Simulation summary

r2SCAN+rVV10 run on AgSn2SeS3 in #166 finished: cell volume per atom = 23.8 Å^3/atom
DFT-r2SCAN run on Pd2InF7 in #2 finished: cell volume per atom = 14.0 Å^3/atom
MS1 run on ZrAl5C4 in #156 finished: cell volume per atom = 12.7 Å^3/atom
DFT-r2SCAN run on Cs4NaAg3F12 in #139 finished: cell volume per atom = 17.5 Å^3/atom
DFT-r2SCAN run on Zr6CO in #155 finished: cell volume per atom = 18.6 Å^3/atom
r2SCAN+rVV10 run on Be3As2 in I-42d finished: cell volume per atom = 14.7 Å^3/atom
DFT-HSE06 run on SrLaO4 in Cm finished: cell volume per atom = 16.7 Å^3/atom
DFT-PBEsol run on KBiF4 in #123 finished: cell volume per atom = 16.3 Å^3/atom